{"formula": "tetragonal Cl2OPt2", "sg": "I4_1/amd", "xc": "r2SCAN+rVV10", "D_calc [g/cm³]": 7.79, "atomization energy per atom [eV atom⁻¹]": 3.99}
{"formula": "PbMo2S4", "sg": "R-3m", "xc": "r2SCAN meta-GGA", "D_calc [g/cm³]": 5.86, "atomization energy per atom [eV atom⁻¹]": 4.47, "D(EF) [per eV per atom]": 0.123}
{"formula": "cubic CaLa3Se3Sn", "sg": "Pm-3m", "xc": "r2SCAN+rVV10", "D_calc [g/cm³]": 5.64, "atomization energy per atom [eV atom⁻¹]": 5.24, "D(EF) [per eV per atom]": 0.32}
{"formula": "tetragonal BaIn4", "sg": "I4/mmm", "xc": "r2SCAN+rVV10", "D_calc [g/cm³]": 6.70, "atomization energy per atom [eV atom⁻¹]": 3.08, "D(EF) [per eV per atom]": 0.182}